Simulation summary

r²SCAN+rVV10 predicts that C₂₈H₂₈O₂P₂ [P-1] has an electrons per atom (filled shells, C 2p) of 3.0, a band centre from the valence band top (filled shells, C 2p) of -3.84 eV, an electrons per atom (filled shells, H 1s) of 0.7, a band centre from the valence band top (filled shells, H 1s) of -4.82 eV, an electrons per atom (filled shells, P 3p) of 1.9 and a band centre from the valence band top (filled shells, P 3p) of -4.47 eV.
r²SCAN+rVV10 predicts that GeSbTe₃ [R3m] (ε_[1-100] = -1.6%, uniaxial) has a volume of 30.1 Å³/atom.
DFT (r2SCAN) gives Ni5AlSe8 [F-43m] an elastic constant (C11) of 113 GPa, an elastic constant (C12) of 66.5 GPa and an elastic constant (C44) of 45.2 GPa.
DFT (r2SCAN) gives BaLaAlO₄ [P2₁2₁2₁] an elastic constant (C11) of 202 GPa, an elastic constant (C12) of 60.5 GPa, an elastic constant (C13) of 71.7 GPa, an elastic constant (C22) of 193 GPa, an elastic constant (C23) of 80.4 GPa and an elastic constant (C33) of 198 GPa.
DFT (r2SCAN) predicts that a Mo₅B₂P(101) slab [I4/mcm] (B termination above Mo) has a work function of 4.54 eV.
r²SCAN+rVV10 gives 2L-TiCl₂ a work of separation of 0.201 J/m², a shear stiffness of 12.2 GPa/nm and a gap between the layers' outermost nuclei of 3.02 Å.
r²SCAN+rVV10 predicts that the (001) surface of SbN2F5 [Immm] (ending in 2 F over SbN2F) has a surface energy of 0.07 J/m2.
DFT (r2SCAN) gives Pd₅Cu₆Au [Cmmm] a states at Fermi level with spin-orbit coupling of 0.24 per eV per atom.
DFT (r2SCAN) predicts that CaRuPtGe₂ [I-4m2] has a mean Bader basin volume (Ca) of 13.5 Å³, a mean Bader basin volume (Ru) of 19.3 Å³, a mean Bader basin volume (Pt) of 22.4 Å³ and a mean Bader basin volume (Ge) of 17.8 Å³.
DFT (r2SCAN) gives Ba₃In₄Sn₄ [Immm] a states at the Fermi level of 0.34 per eV per atom.
hybrid DFT (HSE06) predicts that Na2CdMoF8 [C2/m] has a sizes of the largest moments within atomic spheres (Mo) of 1.09 μB.
PET-OMat-S (machine-learned potential) gives Cu₂Rh₂Al₇ [C2/m] a volume of 14.5 Å³/atom.
DFT (r2SCAN) predicts that half-Heusler LiAlSi (at T = 300 K) has a cubic forces at classical thermal displacements percent of harmonic of 19, a four phonon percent of heat carrying phonons scattering of 5 and a tunnelling percent of conductivity of 1.
DFT (r2SCAN) predicts that the Mössbauer signal from 193Ir nuclei in IrPdPt₆ [P4/mmm] has an isomer shift against Ir metal (Ir) of -0.71 mm/s.
DFT (r2SCAN) gives Rh4Sn3P [Pm] a plasma frequency of 3.88 eV, a rms Fermi velocity of 4.64 ×10⁵ m/s, a resistivity times mean free path of 16.8 ×10⁻¹⁶ Ω m², a lowest plasma frequency of 2.21 eV, a highest plasma frequency of 5.21 eV and a resistivity times mean free path along best axis of 10.5 ×10⁻¹⁶ Ω m².
r²SCAN+U gives LiZn₂CoMn₂O₈ [P4₃2₁2] a density of 5.31 g/cm³ and an energy above competing phases of 2 meV/atom.
r²SCAN+U gives SrCuF₄ [Cmc2₁] a mean Bader charge (Sr) of 1.75 e, a mean Bader charge (Cu) of 1.44 e and a mean Bader charge (F) of -0.80 e.
DFT (r2SCAN) predicts that RuRhPd [P4/nmm] has a formation energy of 0.04 eV/atom.
DFT (r2SCAN) gives half-Heusler ScPdBi a formation energy of -0.91 eV/atom.
r²SCAN+rVV10 predicts that BaSrTe₂ [P4/mmm] has an electron mass (in the ab plane) of 0.34 m_e and an electron mass (along c) of 0.46 m_e.
HSE06 + SOC gives conduction electrons in SrNb₂O₃(PO₄)₂ [R-3m] a Seebeck coefficient at 600 K (doping 1e+18 per cm³) of -673 μV/K, a Seebeck coefficient at 600 K (doping 1e+19 per cm³) of -476 μV/K, a Seebeck coefficient at 600 K (doping 1e+20 per cm³) of -295 μV/K and a Seebeck coefficient at 600 K (doping 1e+21 per cm³) of -179 μV/K.
DFT (r2SCAN) gives BaAgIn₂Ge [I4mm] a field gradient Vzz (Ba) of 4.91 ×10²¹ V/m², a field gradient's asymmetry (Ba) of 0.00, a quadrupole coupling size (Ba) of 28.0 MHz, a highest NQR line (Ba) of 14.0 MHz, a field gradient Vzz (Ag) of -5.01 ×10²¹ V/m² and a field gradient's asymmetry (Ag) of 0.00.
r²SCAN shifted to the HSE06 gap + SOC gives Sr3PbBr6Cl2 [C2/m] a refractive index at 589 nm (at 19° from c) of 1.86, a refractive index at 589 nm (at 15° from a) of 1.91 and a refractive index at 589 nm (along b) of 1.91.
DFT (r2SCAN) gives W₂O₃(PO₄)₂ [Pnma] (at T = 600 K) a median speed (heat carriers along the worst direction) of 1.8 km/s and a median lifetime (heat carriers along the worst direction) of 14 ps.
DFT (r2SCAN) gives NaTlF₄ [P3₁21] an electron Frohlich coupling of 3.62, an electron polaron binding of 163 meV, an electron polaron mass of 1.3 m_e and a mean longitudinal polar phonon of 43 meV.
DFT-PBEsol gives YCoBi₂ [P4/nmm] a calculated band gap of 0.00 eV.
r²SCAN+U, at the ground state's structure gives La₂Gd₂Si₂O₇S₃ [I4₁/amd] an estimated depth of Ce³⁺'s 5d level below the conduction band of 0.23 eV.
r²SCAN+rVV10 shifted to the HSE06 gap predicts that CsAgScCl₅ [C2/c] has a refractive index at 589 nm (at 33° from a) of 1.79, a refractive index at 589 nm (at 48° from c) of 1.84 and a refractive index at 589 nm (along b) of 1.85.
DFT (r2SCAN) gives LaCo3Ni2 [P6/mmm] a field gradient Vzz (La) of 1.46 ×10²¹ V/m², a field gradient's asymmetry (La) of 0.00, a quadrupole coupling size (La) of 7.26 MHz, a highest NQR line (La) of 1.56 MHz, a field gradient Vzz (Co) of 2.36 ×10²¹ V/m² and a field gradient's asymmetry (Co) of 0.54.
r²SCAN+rVV10 gives Ba2ZnS3 [Pnma] an energy above hull of 0.0 meV/atom, a cohesive energy of 4.54 eV/atom and a density of 4.57 g/cm³. Experimentally, it has a density of 4.5 g/cm³ (orthorhombic, experimental).
r²SCAN+U shifted to the HSE06 gap gives Na2Tl2CoF6 [C2/m] a refractive index at 589 nm (perpendicular to the ab plane) of 1.73, a refractive index at 589 nm (along b) of 1.80 and a refractive index at 589 nm (along a) of 1.89.
r²SCAN+rVV10 predicts that non-crystalline Se₇₃Ge₂₇ (remark: a learned potential made the glass; its conductivities tend to be high) has a Cahill-Pohl minimum thermal conductivity at 300 K of 0.25 W/(m K), a Cahill-Pohl minimum thermal conductivity at high temperature of 0.25 W/(m K), a longitudinal speed of sound of 2.11 km/s and a transverse speed of sound of 1.16 km/s.